Simulation summary

compound & theory & remark & result \\
\hline
YCu5(10-10) (P6/mmm) on top of MgSiN2(120) (Pna21) & r2SCAN+rVV10 & this method failed a lab check: work of separation & ideal work of separation 3.05 J/m^2 \\
Sb2Se3(100) (Pnma) on top of Bi2S3(100) (Pnma) & r2SCAN+rVV10 & - & ideal work of separation 0.481 J/m^2; minimum atom–atom distance between film and substrate 3.30 Å; interface dipole barrier -0.136 eV \\